Formula; Symmetry; System; Theory; Result
tetragonal Nb5CrRu4; P4/mmm; -; DFT-r2SCAN; "energy above the convex hull 66 meV per atom; cohesive energy E_c 6.29 eV per atom; D(E_F) 0.52 per eV per atom; unenhanced Sommerfeld coefficient γ 12.3 mJ/(mol K²); theoretical density 9.79 g/cm^3"
AcMnOTe2; C2/m; -; DFT-r2SCAN; "energy above the convex hull 41 meV per atom; cohesive energy E_c 4.67 eV per atom; D(E_F) 0.22 per eV per atom; unenhanced Sommerfeld coefficient γ 2.55 mJ/(mol K²); theoretical density 7.51 g/cm^3; formation enthalpy with spin-orbit coupling -1.839 eV per atom"
ScNi5In7; Imm2; -; DFT-r2SCAN; "energy above the convex hull 113 meV per atom; cohesive energy E_c 3.58 eV per atom; D(E_F) 0.58 per eV per atom; unenhanced Sommerfeld coefficient γ 17.8 mJ/(mol K²); theoretical density 8.52 g/cm^3"
tetragonal Ti3FeIr2; P4/mmm; -; PBEsol+DMFT; Sommerfeld coefficient γ 11.946 mJ/(mol K²)
rhombohedral YGeTe3; R-3; -; r²SCAN+rVV10, harmonic; "r2SCAN ratio of the top to the bottom of the first phonon gap (1 if gapless) 1.14; DFT-r2SCAN zero point energy 22.8 meV per atom; DFT (r2SCAN) vibrational entropy at T = 298 K 213.5 J/(mol K)"
tetragonal Zn2Ga2Sn; I4/mmm; -; DFT-r2SCAN; "energy above the convex hull 117 meV per atom; cohesive energy E_c 2.26 eV per atom; D(E_F) 0.36 per eV per atom; unenhanced Sommerfeld coefficient γ 4.20 mJ/(mol K²); theoretical density 6.89 g/cm^3; formation enthalpy with spin-orbit coupling 0.119 eV per atom"
Ni2CoCuIn2; P3m1; -1.5% biaxial strain in the (0001) plane; PBEsol+DMFT; Sommerfeld coefficient γ 17.532 mJ/(mol K²)
orthorhombic La2ZnO4; Pnma; -; DFT-r2SCAN; "vibrational entropy S_vib at T = 50 K 16.1 J/(mol K); vibrational entropy S_vib at T = 100 K 53.2 J/(mol K); vibrational entropy S_vib at T = 200 K 123.9 J/(mol K); vibrational entropy S_vib at T = 298 K 179.2 J/(mol K); vibrational entropy S_vib at T = 600 K 289.8 J/(mol K); vibrational entropy S_vib at T = 1000 K 376.6 J/(mol K)"
monoclinic Au7Sn2Ge2; C2/m; -; DFT-r2SCAN; "energy above the convex hull 108 meV per atom; cohesive energy E_c 3.42 eV per atom; D(E_F) 0.37 per eV per atom; unenhanced Sommerfeld coefficient γ 9.7 mJ/(mol K²); theoretical density 12.92 g/cm^3; formation enthalpy with spin-orbit coupling 0.060 eV per atom"
tetragonal Co4AuGa5; P4/mmm; -; DFT-r2SCAN; "energy above the convex hull 61 meV per atom; cohesive energy E_c 3.79 eV per atom; D(E_F) 0.30 per eV per atom; unenhanced Sommerfeld coefficient γ 7.2 mJ/(mol K²); theoretical density 10.24 g/cm^3; formation enthalpy with spin-orbit coupling -0.135 eV per atom"
TaTiW2; P4/mmm; 1 + 1 superlattice; PBEsol+DMFT; Sommerfeld coefficient γ 13.164 mJ/(mol K²)
tetragonal Sc5Co4Ag; P4/mmm; -; r²SCAN, quasi-harmonic to first order, at constant pressure, with the electrons' part, if any; r2SCAN-calculated heat capacity Cp at room temperature 239 J/(mol K)
CuSn2As3; Cc; -; r²SCAN+rVV10; "energy above the convex hull 0.0 meV per atom; cohesive energy E_c 3.47 eV per atom; D(E_F) 0.014 per eV per atom; unenhanced Sommerfeld coefficient γ 0.18 mJ/(mol K²); theoretical density 5.77 g/cm^3; formation enthalpy with spin-orbit coupling -0.092 eV per atom"
Ta5V5Si6; Amm2; -; DFT-r2SCAN; "energy above the convex hull 12 meV per atom; cohesive energy E_c 6.35 eV per atom; D(E_F) 0.53 per eV per atom; unenhanced Sommerfeld coefficient γ 20.0 mJ/(mol K²); theoretical density 9.63 g/cm^3; formation enthalpy with spin-orbit coupling -0.656 eV per atom"
rhombohedral NdFe12B6; R-3m; -; DFT-r2SCAN; "energy above the convex hull 67 meV per atom; D(E_F) 0.58 per eV per atom; unenhanced Sommerfeld coefficient γ 26.0 mJ/(mol K²); theoretical density 7.25 g/cm^3; μ_net without 4f moments 25.81 μB per formula unit"
orthorhombic BaSr3Pt5; Cmcm; -; PET-MAD, harmonic, at constant volume, on a structure that the potential relaxed and DFT didn't; harmonic heat capacity at 298 K by a learned potential 219.6 J/(mol K)